First-principles data

| formula | symmetry | system | functional | result |
|---|---|---|---|---|
| Ti4FeAu3 | P4/mmm | (110) biaxial strain, ε = +1.5% | DFT-PBEsol | electronic DOS in a window of about ±0.2 eV centered on the Fermi energy 1.130 states/eV per atom; strain energy 3.633 meV per atom; mean in-plane normal stress in the tension-positive convention 2.612 GPa |
| La2AlSi2 | Immm | - | LDA (VWN) | electronic DOS in a window of about ±0.2 eV centered on the Fermi energy 0.771 states/eV per atom |
| Ti2TaNbC4 | P2/m | - | vdW-DF2 | electronic DOS in a window of about ±0.2 eV centered on the Fermi energy 0.347 states/eV per atom |
| Sr2Rh4NiP3 | P-4m2 | - | vdW-DF2 | electronic DOS in a window of about ±0.2 eV centered on the Fermi energy 0.751 states/eV per atom; DOS spin polarization near E_F 0.20 %; largest atomic spin magnetic moment 0.123 μ_B |
| HfTaCN | Pmma | - | WC | electronic DOS in a window of about ±0.2 eV centered on the Fermi energy 0.284 states/eV per atom |
| Cu2Ni3Sn2 | C2/m | (001) biaxial strain, ε = -0.75% | DFT-r2SCAN | electronic DOS in a window of about ±0.2 eV centered on the Fermi energy 0.534 states/eV per atom; strain energy 0.843 meV per atom; mean in-plane normal stress in the tension-positive convention -1.204 GPa |
| V2GaC MAX phase | - | uniaxial [1-100] strain of +1%, laterally clamped | DFT-r2SCAN | electronic DOS in a window of about ±0.2 eV centered on the Fermi energy 0.567 states/eV per atom; strain energy 1.249 meV per atom; uniaxial tensile stress (negative in compression) 3.410 GPa |
| LiMoOsAl | F-43m | - | DFT-HSE06 | electronic DOS in a window of about ±0.2 eV centered on the Fermi energy 0.054 states/eV per atom |